Y2MnPdC (P4/mmm) was studied in r²SCAN, where its B$_0$ equals 100 GPa. Within PBEsol+D3(BJ), trigonal KMgBiCl$_6$ (potassium magnesium bismuth chloride) (P312, no. 149) (external pressure of 3 GPa) (remark: doubtful) is found to have an electron effective mass m* of 1.05 m₀. trigonal In$_4$P$_3$As (P3m1, no. 156) was studied in MS0, where its formation energy equals -0.24 eV per atom. Within r²SCAN, rhombohedral Sr-Ni compound SrNi$_3$ (R$\bar{3}$m, no. 166) is found to have an intensity reflection coefficient at 450 nm of 53 %, an intensity reflection coefficient at 550 nm of 51 %, an intensity reflection coefficient at 633 nm of 54 % and an intensity reflection coefficient at 650 nm of 54 %. Within r2SCAN+D3(BJ), rhombohedral SrAlInSnO$_6$ (R3, no. 146) is found to have a ⟨ε$_∞$⟩ of 3.209, a direction-averaged n(0) of 1.791 and a birefringence n$_∥$ − n$_⊥$ relative to the optic axis of -0.160. Electrons in hexagonal BaZn$_3$ScGaO$_7$ (P6$_3$mc, no. 186) was studied in HSE06+SOC, where its thermopower S with 1e+18 carriers/cm³ at 300 K equals -360 μV K⁻¹, its thermopower S with 1e+19 carriers/cm³ at 300 K equals -174 μV K⁻¹ and its thermopower S with 1e+20 carriers/cm³ at 300 K equals -48 μV K⁻¹. hexagonal Ca-Pd-Bi compound CaPd$_6$Bi$_4$ (P$\bar{6}$m2, no. 187) was studied in r²SCAN, where its intensity reflection coefficient at 450 nm equals 45 %, its intensity reflection coefficient at 550 nm equals 48 %, its intensity reflection coefficient at 633 nm equals 56 % and its intensity reflection coefficient at 650 nm equals 58 %. Within r²SCAN, tetragonal Mn-Fe-Pt compound MnFePt$_6$ (P4/mmm, no. 123) is found to have an intensity reflection coefficient at 450 nm of 59 %, an intensity reflection coefficient at 550 nm of 65 %, an intensity reflection coefficient at 633 nm of 67 % and an intensity reflection coefficient at 650 nm of 68 %. Within r²SCAN, the (10$\bar{1}$0) surface plane of hexagonal ZrNb$_2$N$_2$ (zirconium niobium nitride) (P6$_3$/mmc, no. 194) is found to have a surface formation energy of 2.08 J/m². monoclinic CoTi(SO$_4$)$_3$ (Cc, no. 9) was studied in r2SCAN+U, where its elastic stiffness C44 equals 58.1 GPa, its elastic stiffness C55 equals 58.9 GPa, its elastic stiffness C66 equals 31.5 GPa, its elastic stiffness C15 equals 13.2 GPa, its elastic stiffness C25 equals -11.7 GPa and its elastic stiffness C35 equals -4.8 GPa. Within GGA-PBEsol, Li3Cr2MoO6 (C2/m) (remark: doubtful: the cell and its end members may not have kept one structure) is found to have an enthalpy of mixing ΔH$_{mix}$ from the R$\bar{3}$m end members LiMoO$_2$ and LiCrO$_2$ of 35.92 meV atom⁻¹. Within revTPSS, tetragonal Sc$_3$Ga$_2$N$_5$ (scandium gallium nitride) (I$\bar{4}$m2, no. 119) is found to have a calculated E$_g$ of 2.03 eV. orthorhombic In$_5$P$_2$As$_2$Sb (Imm2, no. 44) was studied in r²SCAN, where its average volume per atom equals 28.6 Å^3/atom. Within PBEsol+DMFT, VMo2 (C2/m) is found to have a largest local d moment surviving at long times in the paramagnet of 0.168 μB, a maximum equal-time d-shell moment of 1.835 μB and a quasiparticle mass enhancement of 1.159. Within r²SCAN, a dilute Cu solute in AlB2-type hafnium diboride is found to have a dissolution energy of copper of 0.87 eV, a solution energy of Cu at the solubility limit of 1.14 eV, a V(cell with one Cu solute) − V(pristine cell) of 9.3 Å3 and an enthalpy of solution at saturation relative to that from the pure element of 0.27 eV. Within r2SCAN+rVV10 shifted to the HSE06 gap, Rb2AgHg2Cl8 (C2/m) is found to have an index of refraction along b at a wavelength of 589 nm of 0.99, a n(589 nm) at 20° from c of 1.80 and an index of refraction at 37° to the a-axis for a wavelength of 589 nm of 2.19.